First-principles data

Q: What does r²SCAN+rVV10 give for VMoNi<sub>4</sub> [Pmmn, No. 59] (2/2 superlattice)?
A: The computed energy gap is 0.00 eV.

Task: estimate the r2SCAN result for ordered Ga<sub>0.5</sub>Al<sub>0.5</sub>S [Pnma, No. 62].
Answer: computed energy gap 1.62 eV

Q: What does HSE12 give for the La<sub>3</sub>Ni<sub>4</sub>Si<sub>2</sub> (010) surface [C2/m, No. 12] (8.0 Å slab)?
A: The computed energy gap is 0.00 eV.

Q: What does r2SCAN give for Hf<sub>3</sub>Ni<sub>2</sub>Ir [Cmmm, No. 65]?
A: The computed energy gap is 0.00 eV.

Q: What does r2SCAN give for RhZnSn [F-43m]?
A: The computed energy gap is 0.00 eV.

Q: What does HSE06 give for CsSmCdSe3 [Cmcm] (remark: 4f levels left out)?
A: The computed energy gap is 3.04 eV.
Experiment gives it a band gap of 2.47 eV (single crystal, (010) face).

Q: What does GW (G0W0@r²SCAN) give for BiMgO2F [P4mm]?
A: The computed energy gap is 4.09 eV.

Q: What does PBEsol+SOC give for CrCo7 [P4/mmm] (-3% biaxial strain in the (001) plane) (remark: doubtful)?
A: The computed energy gap is 0.00 eV.